Computed values

* IrO2 in P42/mnm: DFT-LDA volume of the unit cell 62.53 Å³, number of formula units Z 2
* RbTl2NbSe4 in No. 121: AM05 unit cell volume 523.2 Å³, number of atoms in the cell 16, volume per atom 32.70 Å³
* B6O in No. 166: vdW-DF3-opt2 unit cell volume (hexagonal axes) 307.0 Å³, number of formula units Z 6
* TbMgCd4 in No. 216: DFT (PBE) cell volume V 568.8 Å³, number of formula units Z 4
* CuSn3O4 in No. 99: vdW-DF-cx unit cell volume (8 atoms) 130.9 Å³, volume per atom 16.36 Å³
* Hf2MoGe2 in No. 127: DFT-LDA volume of the unit cell (Z = 2) 166.5 Å³
* Co2NiGe2Si in P3m1: MACE-MPA-0 (machine-learned potential) (remark: doubtful: it relaxed to a cell whose proportions differ from the given one's by over 8%) unit cell volume 74.30 Å³, number of formula units Z 1
* Ti2CuNiAl10 in No. 6: EAM (force field) unit-cell volume 226.1 Å³, number of atoms in the cell 14
* chromatite (CaCrO4): MACE-MPA-0 (machine-learned potential) volume of the unit cell 346.0 Å³, number of formula units Z 4
* Y3NiAl in Pnma: r2SCAN meta-GGA volume of the conventional unit cell 490.6 Å³, number of formula units Z 4, volume per atom 24.53 Å³
* BeGaAsTe in I212121: r2SCAN meta-GGA conventional cell volume (16 atoms) 363.5 Å³
* ordered Hf0.5Zr0.5O2 in No. 88: DFT (PBE) unit cell volume 273.5 Å³, number of atoms in the cell 24